DFT results

At the r²SCAN level, Rh4Pt4In [I4/mmm] shows a field gradient Vzz (In) of 0.40 ×10²¹ V/m², a field gradient's asymmetry (In) of 0.00, a quadrupole coupling size (In) of 7.39 MHz and a highest NQR line (In) of 1.23 MHz.
At the r²SCAN level, Hf6In2S [Fm-3m] shows an electrons per atom (filled shells, S 3p) of 4.3 and a band centre from the valence band top (filled shells, S 3p) of -6.30 eV.
At the r²SCAN level, NaBa3NbO6 [R-3c] (at 300 K) shows a lattice thermal conductivity (a) of 3.0 W/(m K), a lattice thermal conductivity (b) of 3.0 W/(m K) and a lattice thermal conductivity (c) of 3.5 W/(m K).
According to r²SCAN+rVV10, C9H4BrN3S2 [P21/c] has a hole mass (harmonic mean over directions) of 4.127 m_e.
At the r²SCAN level, Sr3Ga10TiO20 [C2/m] shows a bulk modulus of 110 GPa.
According to r²SCAN, YCuMo2O8 [P1] has an electron effective mass of 1.60 m_e.
According to DSH+SOC, Ba6HfO8 [Fm-3m] has a calculated band gap of 5.16 eV.
According to r²SCAN, the Si0.5Ge0.5/Si(111) heterostructure with an interfacial Ge or Si atom replaced by C (areal density 1.95 × 10¹⁴ cm⁻²) (remark: the alloy is an ordered stand-in) has a segregation energy (from the interior of Si) of -0.08 eV, a segregation energy (from the interior of Si0.5Ge0.5) of -0.13 eV, a partition energy (inside Si0.5Ge0.5 less inside Si) of 0.05 eV and a shift of the band offsets (Si0.5Ge0.5 less Si) of -0.08 eV.
According to r²SCAN, LiN [Pnma] has a bulk modulus of 72 GPa.
According to r²SCAN+rVV10, CsHg2InCl4 [P1] has a hole mass (at 6° from a) of 0.51 m_e, a hole mass (at 18° from the normal to the ab plane) of 2.7 m_e and a hole mass (at 20° from b) of 8.1 m_e.
At the r²SCAN level, Ag2Au8Zn [C2/m] shows an interband ε2 (3 eV) of 6.9 and an interband ε2 (5 eV) of 4.3.
At the rVV10 level, ordered TiS1.25Se0.75 [Pm] (keeping the Zr4S5Se3 lattice) shows a lowest optical phonon at the zone centre (negative if imaginary) of -66.68 cm⁻¹.